| Crystal | Space group | System | Theory | Remark | Result |
|---|---|---|---|---|---|
| Se₂TeZn₃ | Cc, No. 9 | self-localized hole | r2SCAN+rVV10 | no self-trapped carrier was found | polaron self-trapping energy 0.00 eV |
| GeO₆Se₂ | Pa-3, No. 205 | self-localized hole | r2SCAN meta-GGA | - | polaron self-trapping energy 0.43 eV; E_t − E_v 1.25 eV; lattice deformation energy 0.79 eV; activation energy for hopping 0.14 eV |
| CuGaSTe | Cc, No. 9 | small electron polaron | r2SCAN meta-GGA | no self-trapped carrier was found | polaron self-trapping energy 0.00 eV |
| Al₂Mo₃O₁₂ | Pbcn, No. 60 | self-localized hole | r2SCAN meta-GGA | - | polaron self-trapping energy 0.45 eV; E_t − E_v 1.34 eV; lattice deformation energy 0.89 eV; activation energy for hopping 0.21 eV |
| MgN₂Zn₂ | P-3m1, No. 164 | small electron polaron | r2SCAN meta-GGA | no self-trapped carrier was found | polaron self-trapping energy 0.00 eV |
| zinc-blende SeZn | F-43m, No. 216 | small electron polaron | r2SCAN meta-GGA | no self-trapped carrier was found | polaron self-trapping energy 0.00 eV |
| As₆Ca₅Ga₂ | Pbam, No. 55 | small electron polaron | r2SCAN meta-GGA | no self-trapped carrier was found | polaron self-trapping energy 0.00 eV |
| AgPS | Pnma | self-trapped hole | r2SCAN meta-GGA | no self-trapped carrier was found | polaron self-trapping energy 0.00 eV |
| Ca₄N₄Si | P2₁/c, No. 14 | self-localized hole | r2SCAN meta-GGA | - | polaron self-trapping energy 0.31 eV; E_t − E_v 0.90 eV; lattice deformation energy 0.59 eV |